Calculated properties

[r²SCAN] YCd₂ (Cmmm, No. 65): compression modulus = 56 GPa